Simulation summary

[DFT (LDA)] Sn3In5Ni4 (space group P-43m): unit cell volume (Z = 1) = 221.9 Å³
[PET-MAD-S 1.6 (machine-learned potential)] V2Ta2GeSi (space group P4mm): unit cell volume = 88.77 Å³, number of formula units Z = 1, volume per atom = 14.79 Å³
[MACE-MPA-0 (machine-learned potential)] Pt3Mn4 (space group R3) (remark: not the ground state): unit cell volume (hexagonal axes, Z = 3) = 306.0 Å³
[vdW-DF2] MgGeN2 (magnesium germanium nitride) (space group Cm): unit cell volume = 202.7 Å³, number of atoms in the cell = 16, volume per atom = 12.67 Å³
[r2SCAN+U+rVV10] CrLiCs2I6 (space group P-3m1): unit cell volume = 383.0 Å³, number of atoms in the cell = 10
[PET-MAD-S 1.6 (machine-learned potential)] AgCu3Cs4Po4 (space group I-42m): unit cell volume (24 atoms) = 843.5 Å³
[BEEF-vdW] Li2MgCdAs2 (space group P-4m2): unit cell volume = 124.6 Å³, number of atoms in the cell = 6
[r2SCAN+U] TiCl2F (space group Immm): unit cell volume = 171.6 Å³, number of atoms in the cell = 8, volume per atom = 21.45 Å³
[DFT (r2SCAN)] KPd3Hg2 (space group P6/mmm): unit cell volume (Z = 1) = 127.1 Å³
[GFN1-xTB (tight binding)] GaInPAs (space group P-4m2): unit cell volume = 196.4 Å³, number of formula units Z = 2
[DFT (r2SCAN)] Sc3InN2As2 (space group P3m1): unit cell volume = 164.2 Å³, number of formula units Z = 1
[DFT (r2SCAN)] SnYbLi2O4 (space group Imm2): unit cell volume (16 atoms) = 184.0 Å³
[DFT (PBE)] WSe2 (space group C2/m): unit cell volume (12 atoms) = 304.2 Å³
[r2SCAN+rVV10] Bi6SnLa2 (space group C2/m): unit cell volume = 574.6 Å³, number of atoms in the cell = 18, volume per atom = 31.92 Å³
[DFT (PBE)] Ti3AlGe (space group Pm-3m): unit cell volume = 102.1 Å³, number of formula units Z = 1
[r2SCAN+rVV10] HfGeTe3 (space group Pnma): unit cell volume (Z = 4) = 632.8 Å³, volume per atom = 31.64 Å³